First-principles data

We ran r2SCAN meta-GGA on Ag2ZnGeTe4 in I-42m, No. 121 and found that its conventional cell volume (16 atoms) is 489.3 Å³. When Na2Al2P2S in C2/m, No. 12 is calculated with DFT (PBEsol), the conventional cell volume is 296.5 Å³ and the number of atoms in the cell is 14. We ran r2SCAN meta-GGA on SnCdTe2 in R3m, No. 160 and found that its conventional cell volume (hexagonal axes) is 483.8 Å³, its number of formula units Z is 3 and its volume per atom is 40.32 Å³. When Ba3LaMg4 in P4/mmm is calculated with r2SCAN meta-GGA, the conventional cell volume (Z = 1) is 312.6 Å³ and the volume per atom is 39.08 Å³. When CaCd2P2 in P-3m1, No. 164 is calculated with SevenNet-l3i5 (machine-learned potential), the conventional cell volume is 114.4 Å³ and the number of formula units Z is 1. We ran r²SCAN0 on Re2C in P63/mmc and found that its conventional cell volume is 67.62 Å³, its number of formula units Z is 2 and its volume per atom is 11.27 Å³. When Nb6Co5Rh in C2/m, No. 12 is calculated with r2SCAN meta-GGA, the conventional cell volume is 341.1 Å³ and the number of formula units Z is 2. When V2MoFe in Fm-3m, No. 225 is calculated with HSEsol, the conventional cell volume (16 atoms) is 198.5 Å³ and the volume per atom is 12.40 Å³. When Ir in Cm is calculated with r2SCAN meta-GGA, the conventional cell volume (30 atoms) is 492.6 Å³. When Ag2ZnSnSeS3 in Cm, No. 8 is calculated with r²SCANh, the conventional cell volume is 378.6 Å³ and the number of formula units Z is 2. When Fe4CoTl5 in P4/mmm is calculated with SevenNet-l3i5 (machine-learned potential), the conventional cell volume is 174.4 Å³ and the number of formula units Z is 1. We ran HSE06+D3(BJ) on ZrSnPtSe6 in Cm, No. 8 and found that its conventional cell volume is 405.8 Å³ and its number of formula units Z is 2. We ran r2SCAN meta-GGA on K3BP2 in C2/c, No. 15 and found that its conventional cell volume is 695.3 Å³ and its number of formula units Z is 4. When LaPdSi3 in I4mm, No. 107 is calculated with r2SCAN meta-GGA, the conventional cell volume is 183.8 Å³, the number of atoms in the cell is 10 and the volume per atom is 18.38 Å³. We ran r²SCAN+rVV10 on Cu3SiTe in R-3m, No. 166 and found that its conventional cell volume (hexagonal axes) is 504.3 Å³, its number of formula units Z is 6 and its volume per atom is 16.81 Å³. When TeSe2 in C2, No. 5 is calculated with r²SCAN+rVV10, the conventional cell volume (6 atoms) is 173.3 Å³. When BaMgCu2 in R-3m, No. 166 is calculated with DFT (PBEsol), the conventional cell volume (hexagonal axes, 12 atoms) is 285.9 Å³. When Zr3Cu2Tl2 in Cmmm, No. 65 is calculated with r2SCAN meta-GGA, the conventional cell volume (Z = 2) is 273.1 Å³. When SnPtS2Se2 in P-3m1, No. 164 is calculated with rVV10, the conventional cell volume (Z = 1) is 136.6 Å³. We ran PET-OMAD-S (machine-learned potential) on beta-PbF2 and found that its conventional cell volume (Z = 4) is 205.3 Å³. We ran DFT (PBEsol) on KSrZrNbO6 in F-43m, No. 216 and found that its conventional cell volume (Z = 4) is 535.7 Å³. When Li2AgGa2 in R-3m, No. 166 is calculated with r2SCAN meta-GGA, the conventional cell volume (hexagonal axes, 15 atoms) is 228.3 Å³. When As4S5 in P21/m, No. 11 is calculated with r²SCAN+D4, the conventional cell volume is 460.3 Å³, the number of formula units Z is 2 and the volume per atom is 25.57 Å³. We ran PBEsol+SOC on PtAg3 in Pm-3m, No. 221 and found that its conventional cell volume (Z = 1) is 64.31 Å³.